Computed values

Compound, Symmetry, System, measured, Theory, Result
InBiO3, #161, -, -, mTASK, theoretical Eg^dir 4.686 eV
PuTl4Se4, #12, -, -, r2SCAN+rVV10, absolute local spin moment on Pu including SOC 4.03 μ_B; total spin magnetic moment with spin-orbit coupling 3.89 μB per formula unit
Ga4Ge3SiSe4, #166, -, -, "an independent-particle absorption spectrum (r2SCAN+D4, shifted to HSE06's gap)", theoretical absorption onset relative to the band gap 0.16 eV; Δn(589 nm) 0.013; refractive index at 589 nm 3.26
BaGaF6, R-3m, -, -, DFT-r2SCAN, logarithmic derivative of the magnetic moment with respect to volume 0.06; bulk modulus 60.9 GPa
IrRh14Ni, #38, -, -, DFT-r2SCAN, ΔHf 0.03 eV atom⁻¹
InFe4Zr, #216, -, -, DFT-r2SCAN, occupation n_4d per Zr atom 3.3; centre of gravity of the occupied Zr 4d states with respect to the Fermi energy -2.24 eV; occupation n_3d per Fe atom 6.7; centre of gravity of the occupied Fe 3d states with respect to the Fermi energy -2.40 eV; occupation n_5s per In atom 1.2; centre of gravity of the occupied In 5s states with respect to the Fermi energy -6.62 eV
RhLaO3, #62, with r2SCAN cell and atomic positions, band gap = 1.6 eV, DD-r2SCANH with spin-orbit coupling, theoretical direct gap Eg^dir 1.74 eV
Zr5AgIn4, P4/mmm, "(110) surface, 8.8 Å film", -, DFT-PBEsol, average DOS within approximately ±0.2 eV of the Fermi level 1.048 states/eV per atom
ZnSiAsP, #9, free carriers (electrons), -, HSE06+SOC, (S²σ/τ)_max at T = 300 K 11 ×10¹⁰ W/(m K² s); (S²σ/τ)_max at T = 600 K 30 ×10¹⁰ W/(m K² s); (S²σ/τ)_max at T = 900 K 58 ×10¹⁰ W/(m K² s)
Nb2TaLiN4, #51, -, -, DFT-r2SCAN, G 199 GPa; elastic modulus 481 GPa
SrK3Rb3I8, #166, -, -, r2SCAN+rVV10, √⟨u²⟩ per Cartesian component for Rb at 298 K 0.196 angstrom; √⟨u²⟩ per Cartesian component for K at 298 K 0.196 angstrom; √⟨u²⟩ per Cartesian component for Sr at 298 K 0.178 angstrom; √⟨u²⟩ per Cartesian component for I at 298 K 0.189 angstrom
Zn2MgSrHF7, #38, -, -, HSE06+BSE, Eb (lowest direct exciton) 1.850 eV; energy of the lowest optically active exciton 4.014 eV; index of refraction at 589 nm (excitons included) 1.608
Mn3Mo2Si, #166, -, -, DFT-r2SCAN, electronic density of states at the Fermi level N(EF) 0.58 per eV per atom
Bi5Sn2Hf4Sb, #42, -, -, MACE-MPA-0 (machine-learned potential), ΔHf -0.13 eV atom⁻¹
BiFeAs2O8, #119, -, -, r2SCAN+U, Neel temperature 28 K; mean-field ordering temperature 47 K; Curie–Weiss θ -40 K; energy width of the spin-wave spectrum 5.0 meV; spin-wave velocity vsw (maximum) 3.5 km s⁻¹; minimum spin-wave velocity 0.84 km s⁻¹
Hg5Na, #65, -, -, DFT-r2SCAN, "ωp 6.01 eV; vF,rms 10.3 ×10⁵ m/s; resistivity–mean free path product (ρλ) 14.6 ×10⁻¹⁶ Ω m²; smallest principal plasma frequency 5.83 eV; plasma frequency along the direction where it is highest 6.17 eV; ρλ product along the best axis 14.3 ×10⁻¹⁶ Ω m²"
KBe2(BO3)F2, R-3c, -, -, DFT-r2SCAN, occupation n_3p per K atom 6.0; band center ε_3p − E_VBM of occupied K states -9.97 eV; occupation n_2p per B atom 1.1; band center ε_2p − E_VBM of occupied B states -4.02 eV; occupation n_2p per O atom 5.0; band center ε_2p − E_VBM of occupied O states -2.64 eV
murdochite-type Ni6MnO8, Fm-3m, -, -, r2SCAN+U, ⟨V_Bader⟩(Ni) 8.6 Å3; ⟨V_Bader⟩(Mn) 6.4 Å3; ⟨V_Bader⟩(O) 10.9 Å3
V2CrGa, F-43m, -, -, "r2SCAN, at 300 K with vibrations", vibrationally corrected r²SCAN volume at 300 K 14.13 Å3/atom
PrKS2, #166, -, -, r2SCAN+rVV10, vibrational Helmholtz free energy at 50 K 30 meV/atom; vibrational Helmholtz free energy at 100 K 26 meV/atom; vibrational Helmholtz free energy at 200 K 7 meV/atom; vibrational Helmholtz free energy at 298 K -23 meV/atom; vibrational Helmholtz free energy at 600 K -159 meV/atom; vibrational Helmholtz free energy at 1000 K -398 meV/atom
21H-SiC, P3m1, -1% biaxial strain in the (0001) plane, unstrained SiC (phase not stated): electron mass = 0.6 m_e, DFT-HSE06, effective mass of electrons 0.48 m_e
trigonal V6C5, -, -, -, DFT-PBEsol, room-temperature resistivity 56.0 micro-ohm cm
YBi7Mo4O24, P1, -, -, DFT-HSE06, theoretical direct gap Eg^dir 3.31 eV
Zn4Cd2STe2Se3, #8, -, -, B1WC, theoretical Eg 1.69 eV